First-principles data

CuGeF6 [P3] by r2SCAN -> calculated band gap 0.00 eV
Ba-Mg compound Ba5Mg [#123] by r2SCAN -> calculated band gap 0.00 eV
YbRu2O4 [P2/m] by r2SCAN (remark: 4f levels left out) -> calculated band gap 0.00 eV
Rh-Cu-Zn compound Rh2Cu2Zn3 [#166] by r2SCAN -> calculated band gap 0.00 eV
calcium copper oxide CaCuO2 [#123], +3% (100) biaxial strain, out-of-plane dimension fixed by r2SCAN -> calculated band gap 0.00 eV [measured: unstrained CaCuO2 (P4/mmm): band gap 1.5 eV]
Sr2SeTe [P4/mmm] by ωB97X -> calculated band gap 6.98 eV
silver scandium uranium selenide Ag2Sc2USe6 [#12] by HSE06 -> calculated band gap 2.09 eV
SbCl5 [P63/mmc], at 1.5 GPa by DD-RSH-CAM -> calculated band gap 4.43 eV
Li2CrO4·2H2O [#19] by r2SCAN -> calculated band gap 3.35 eV
ordered AlSb0.25As0.75 [#221] by HSE06 -> calculated band gap 0.00 eV
zinc manganese fluoride ZnMnF6 [#148] by r2SCAN -> calculated band gap 2.98 eV
Ag-Ga compound AgGa [#62], spin polarisation off by r2SCAN -> calculated band gap 0.00 eV
dolomite CaMgC2O6, ε_[0001] = +1%, uniaxial by HSE06 -> calculated band gap 7.17 eV
aluminum arsenide AlAs by HSE06 -> calculated band gap 2.09 eV [measured: band gap 2.16 eV (cubic, indirect)]
tin lead silicide Sn2PbSi [#160], keeping the Sn2GeSi lattice by r2SCAN -> calculated band gap 0.00 eV
KCs4CuO2Se [#123] by r2SCAN -> calculated band gap 1.07 eV